DFT results

MgAg2GeS4 in I-42m was studied in DFT-r2SCAN, where its unit cell volume (16 atoms) equals 358.3 Å³ and its volume per atom equals 22.39 Å³.
HgCd7S6Se2 in P3m1 was studied in PET-OMat-S (machine-learned potential), where its unit cell volume equals 434.6 Å³ and its number of atoms in the cell equals 16.
ScHf2B6 in P6/mmm was studied in DFT-r2SCAN, where its unit cell volume equals 89.17 Å³ and its number of formula units Z equals 1.
Al4HfZrC5 in R3m was studied in PET-MAD-S 1.6 (machine-learned potential), where its unit cell volume (hexagonal axes) equals 393.5 Å³, its number of formula units Z equals 3 and its volume per atom equals 11.92 Å³.